Calculated properties

| crystal | space group | system | method | remark | result |
|---|---|---|---|---|---|
| dimanganese boride | I4/mcm | fixed Co2B cell | CHGNet 0.3.0 (machine-learned potential) | - | lowest zone-center optical phonon frequency (negative if imaginary) -382.5 cm⁻¹ |
| Cu1 Se3 Sn1 Y1 | P2_1/m | - | r²SCAN | - | modulus of elasticity in shear 19.5 GPa; Young's modulus 50.0 GPa; Poisson's ratio ν 0.28; density 5.71 g/cm³; bulk modulus 37.5 GPa; A_U 1.4 |
| Rh1 Sc1 Y2 | Imm2 | - | r²SCAN | - | calculated VBM–CBM gap 0.00 eV |
| SrPdCd2 | Cmcm | - | r²SCAN | - | ħω_p (intraband, unscreened) 4.59 eV; smallest principal Drude plasma energy ħω_p 3.60 eV; LSPR quality factor −ε′/ε″ (λ = 633 nm) 0.90; solar absorptivity of the opaque material 33 %; visible light transmission (VLT) through a 10 nm film 40 %; mean ε2 over 800–2500 nm (interband only, no Drude term) 35 |
| Ba1 Li3 P2 | C2/m | - | r²SCAN | - | hole effective mass along the b axis 0.36 m_e; m* of holes at 4° from the c-axis 0.80 m_e; effective hole mass along a direction tilted 4° from the normal to the b–c plane 8.6 m_e |
| In1 N2 Si1 Ti4 | P-6m2 | - | r²SCAN | - | EFG tensor eigenvalue V_zz for In -21.3 ×10²¹ V/m²; η_Q(In) 0.00; abs(C_Q) for In 397 MHz; maximum indium nuclear quadrupole resonance (NQR) frequency 66.2 MHz; EFG tensor eigenvalue V_zz for Si -7.68 ×10²¹ V/m²; η_Q(Si) 0.00 |
| Bi1 F6 K2 Na1 | P2_1/c | - | r²SCAN | - | average volume per atom 17.1 Å3/atom |
| Cu9 Ni2 Y3 | Immm | - | r²SCAN | - | shortest Cu–Cu distance 2.40 Å; d_NN(Ni–Cu) 2.48 Å; d_NN(Y–Cu) 2.80 Å; d_NN(Y–Ni) 2.84 Å |
| Al8 Bi1 In7 O32 Zn8 (021) | C2/m | - | r²SCAN | - | valence band maximum below the vacuum level 5.80 eV |
| Mg4AlB10 | P6/mmm | - | r²SCAN | - | mean atoms-in-molecules (AIM) charge on Mg 1.67 e; mean atoms-in-molecules (AIM) charge on Al 2.37 e; mean atoms-in-molecules (AIM) charge on B -0.91 e |
| Br6 Cs1 Cu1 Mn1 | P1 | - | r²SCAN+U+rVV10 | - | E above hull 77 meV atom⁻¹; density 4.52 g/cm³ |
| As2 S2 Se1 | P2_1/c | arsenic monovacancy, 4e (0.29, 0.67, 0.98) | HSE06 | - | transition level (+/−) above E_v 0.90 eV; transition level (+/−) below E_c 0.89 eV; transition level (−/3−) above E_v 1.71 eV; transition level (−/3−) below E_c 0.08 eV |
| La4 O24 Pb4 Ti7 | P-43m | - | r²SCANh | - | average volume per atom 12.4 Å3/atom |
| O7 Rh1 Sb1 Y2 | Imma | n-type carriers | r²SCAN + spin-orbit coupling | - | (PF/τ)_max (300 K, abs(S) ≥ 100 μV/K) 4.4 ×10¹⁰ W/(m K² s) |
| ScGaAl2O6 | C2/c | at 300 K | r²SCAN | - | a-axis lattice thermal conductivity 7.3 W m⁻¹ K⁻¹; κ_L,b 7.8 W m⁻¹ K⁻¹; lattice thermal conductivity κ_l in the c direction 12 W m⁻¹ K⁻¹ |
| zinc germanium phosphide | I-42d | fixed ZnGeAs2 cell | r²SCAN | - | lowest zone-center optical phonon frequency (negative if imaginary) 101.8 cm⁻¹ |
| NbRh3(110) on top of monoclinic Al2O3(100) | - | - | r²SCAN+rVV10 | this method failed a lab check: work of separation | W_sep 1.28 J/m^2 |
| Ba1 Rh3 | R-3m | - | r²SCAN | - | mean atoms-in-molecules (AIM) charge on Ba 1.16 e; mean atoms-in-molecules (AIM) charge on Rh -0.39 e |
| HfTiPdAu | P4mm | - | r²SCAN | - | ε_1 at 633 nm -0.81; ε″(633 nm) 19 |
| Ge2 Nb3 Ru3 Si1 | P31m | - | r²SCAN | - | abs(C_Q) for Ru 30.8 MHz; maximum ruthenium nuclear quadrupole resonance (NQR) frequency 9.18 MHz; EFG tensor eigenvalue V_zz for Ge 0.28 ×10²¹ V/m²; η_Q(Ge) 0.00; abs(C_Q) for Ge 1.33 MHz; maximum germanium nuclear quadrupole resonance (NQR) frequency 0.222 MHz |
| Al4 Ga1 Ni2 | R-3m | - | r²SCAN | - | ρλ along the worst axis 15.0 ×10⁻¹⁶ Ω m² |
| As2 Au1 Sb1 | C2/m | - | r²SCAN | - | Au 5d electron count per atom (filled states) 9.6; E_F-referenced center of mass of the occupied Au 5d partial DOS -4.99 eV; Sb 5s electron count per atom (filled states) 1.8; E_F-referenced center of mass of the occupied Sb 5s partial DOS -9.23 eV; Sb 5p electron count per atom (filled states) 3.2; E_F-referenced center of mass of the occupied Sb 5p partial DOS -3.52 eV |
| Au1 Ca2 P2 Pd1 | Amm2 | - | PBEsol | - | calculated VBM–CBM gap 0.00 eV |
| Ga2 S6 Sr3 | C2/c | - | r²SCAN | - | wavenumber of the most intense infrared band 385 cm⁻¹; absolute infrared intensity of the most intense band 509 km/mol; sum of IR intensities 3669 km/mol; frequency of the highest polar LO mode 419 cm⁻¹ |
| In2 Mg6 N1 (111) | Fm-3m | 15.3 Å thick layer | HSE06 | - | density of electronic states g(E) within roughly 0.2 eV on either side of the Fermi level 0.366 states/eV per atom |
| Ge1 Ti5 | P-62m | - | r²SCAN | - | elastic tensor component C11 183 GPa; elastic tensor component C12 102 GPa; elastic tensor component C13 81.7 GPa; elastic tensor component C33 207 GPa; elastic tensor component C44 71.2 GPa |
| O11 Ta2 W2 | R-3m | ultrathin sheet, 1 monolayer | PET-OMAD-S+D3(BJ) (machine-learned potential) | - | cleavage energy E_cl 0.57 J/m^2 |
| Sn1 Te5 (100) | P2/m | 16.4 Å thick layer | optPBE-vdW | - | density of electronic states g(E) within roughly 0.2 eV on either side of the Fermi level 0.751 states/eV per atom |
| Mg1 S2 | Pnnm | - | r²SCAN | - | lowest zone-center optical phonon frequency (negative if imaginary) 91.62 cm⁻¹; direction-averaged lattice contribution to the thermal conductivity at room temperature 12.09 W m⁻¹ K⁻¹; orientation-averaged phonon thermal conductivity at room temperature for isotopically pure material 12.35 W m⁻¹ K⁻¹ |
| KZnP | P63/mmc | K migration by the vacancy mechanism, charge: 1, path: the easiest | HSE06 on a learned potential's paths | - | E_m 0.68 eV |
| Fe1 Li1 O6 Y2 | R-3 | - | r²SCAN+U | - | ΔE to next VB (same spin) 0.35 eV |
| Ba5 S1 Se4 | Immm | sulfur monovacancy | r²SCAN+rVV10 with HSE06 band edges | further charges may be stable | double donor level (2+/+) above E_v 1.56 eV; double donor level (2+/+) below E_c 1.28 eV; donor level (+/0) above E_v 2.77 eV; donor level (+/0) below E_c 0.07 eV |